Calculated properties

| Formula | Symmetry | Case | Method | Directionally averaged electron mobility at 300 K [cm²/(V s)] | Electron mobility along the stress direction at 300 K [cm²/(V s)] | Average μe perpendicular to the stress direction at T = 300 K [cm²/(V s)] |
|---|---|---|---|---|---|---|
| wurtzite BAs | No. 186 | -1.5% uniaxial strain along [0001] | PBEsol on HSE06 bands + SOC | 603.7 | 197.6 | 806.8 |